Simulation summary

## WN(10-10) grown on Ho(10-10), lattice match 2
r2SCAN+rVV10 results
work per unit area to separate the interface into two free surfaces: 3.87 J/m2
shortest film–substrate distance: 2.13 Å
contact potential: 1.76 eV

## R-3m AgInO2(01-12) on Fd-3m Si(110)
r2SCAN+rVV10 results
work per unit area to separate the interface into two free surfaces: 2.16 J/m2
shortest film–substrate distance: 1.64 Å
interfacial dipole: -0.388 eV

## YPt<sub>3</sub>(100) grown on BeO(11-20)
r2SCAN+rVV10 results
remark: this method failed a lab check: work of separation
work per unit area to separate the interface into two free surfaces: 0.80 J/m2

## FeP<sub>2</sub>(010) grown on In<sub>2</sub>Si<sub>2</sub>O<sub>7</sub>(110)
r2SCAN+rVV10 results
work per unit area to separate the interface into two free surfaces: 1.06 J/m2
shortest film–substrate distance: 1.60 Å
interfacial dipole: 0.454 eV

## Mg(0001) grown on VIr<sub>3</sub>(111)
r2SCAN+rVV10 results
work per unit area to separate the interface into two free surfaces: 3.12 J/m2
shortest film–substrate distance: 2.57 Å
contact potential: -1.64 eV

## Pd(001) coating on monoclinic tungsten trioxide-structured WO<sub>3</sub>(−101)
r2SCAN+rVV10 results
remark: this method failed a lab check: a work of adhesion's change between two substrates
reversible work per unit area to separate the interface into two free surfaces: 0.650 J/m2
W<sub>ad</sub> (capped at 2γ_metal): 0.648 J/m2
Young contact angle θ<sub>Y</sub>: 134 °

## MgRh<sub>2</sub>O<sub>4</sub>(100) grown on SrHfO<sub>3</sub>(010)
r2SCAN+rVV10 results
work per unit area to separate the interface into two free surfaces: 2.13 J/m2
shortest film–substrate distance: 1.95 Å
interfacial dipole: 0.02 eV

## Ni(001) coating on Al<sub>2</sub>O<sub>3</sub>(100) (β-gallia type)
r2SCAN+rVV10 results
remark: this method failed a lab check: a work of adhesion's change between two substrates
reversible work per unit area to separate the interface into two free surfaces: 0.91 J/m2
W<sub>ad</sub> (capped at 2γ_metal): 0.91 J/m2
Young contact angle θ<sub>Y</sub>: 134 °
expt.: Ni on Al2O3: work of adhesion = 0.435 J/m² (polycrystal, sintered at 1000 C in H2)